DFT results

1. Ge4InBi3Te10 in Pm: rev-vdW-DF2 unit cell volume (Z = 1) 604.6 Å³
2. Mg4Sb2Se in #123: DFT-PBEsol unit cell volume 185.1 Å³, number of atoms in the cell 7
3. molybdenum tantalum niobium carbide MoTa3Nb2C3 in #156: PET-OMat-S (machine-learned potential) unit cell volume 124.5 Å³, number of atoms in the cell 9, volume per atom 13.84 Å³
4. cesium silver copper bromide Cs2AgCuBr6 in #139: DFT-PBEsol unit cell volume (20 atoms) 606.6 Å³
5. lithium chromium bromide Li6CrBr8 in #139: r2SCAN+U unit cell volume 662.1 Å³, number of atoms in the cell 30
6. TiSi2O6 in #162: HISS unit cell volume 75.76 Å³, number of formula units Z 1, volume per atom 8.417 Å³
7. titanium iridium nitride Ti4Ir2N3 in #164: DFT-r2SCAN unit cell volume 101.8 Å³, number of formula units Z 1, volume per atom 11.31 Å³
8. La-Ir-Ga compound LaIr3Ga2 in #191: DFT-r2SCAN unit cell volume (6 atoms) 106.0 Å³, volume per atom 17.66 Å³
9. GaAl7N8 in Cm: DFT-HSE06 unit cell volume 336.0 Å³, number of formula units Z 2, volume per atom 10.50 Å³
10. Ni-Co-Pt compound NiCo6Pt in #187: r2SCAN+rVV10 unit cell volume (Z = 1) 90.02 Å³, volume per atom 11.25 Å³
11. lithium magnesium technetium oxide Li3MgTcO6 in #5: r2SCAN+rVV10 unit cell volume 203.5 Å³, number of atoms in the cell 22
12. Fe-Pd-Pt compound FePdPt2 in #47: EAM (force field) unit cell volume (4 atoms) 55.45 Å³
13. Al2B3P4As in R3m: DFT (LDA) unit cell volume (hexagonal axes, 30 atoms) 448.6 Å³
14. W2S3Se in Pm: PET-MAD-S 1.6+D3(BJ) (machine-learned potential) unit cell volume (6 atoms) 111.2 Å³, volume per atom 18.53 Å³
15. cadmium mercury sulfide Cd3HgS4 in #215: rev-vdW-DF2 unit cell volume 209.2 Å³, number of formula units Z 1
16. iron(III) arsenate in #63: r2SCAN+U unit cell volume (Z = 4) 280.3 Å³
17. copper scandium aluminum oxide Cu2ScAlO4 in #12: DFT-HSE06 unit cell volume 182.2 Å³, number of atoms in the cell 16
18. Mg-Ru-Al compound MgRuAl in #47: r2SCAN-L unit cell volume (Z = 1) 54.71 Å³, volume per atom 18.24 Å³
19. Au3Zn in P4/mmm: SOGGA11 unit cell volume 67.04 Å³, number of atoms in the cell 4, volume per atom 16.76 Å³
20. platinum selenide Pt3Se in #63: DFT-PBEsol unit cell volume 258.3 Å³, number of atoms in the cell 16
21. lanthanum osmium boride LaOs4B4 in #86: DFT-r2SCAN unit cell volume 232.6 Å³, number of atoms in the cell 18
22. MoFe2Pt3 in P4/mmm: PET-OMat-S (machine-learned potential) unit cell volume (6 atoms) 86.82 Å³
23. La-Pd-Sn compound LaPdSn3 in #31: DFT-r2SCAN unit cell volume (Z = 2) 259.5 Å³
24. Fe2Pd8Al in C2/m: DFT-r2SCAN unit cell volume (Z = 2) 317.3 Å³, volume per atom 14.42 Å³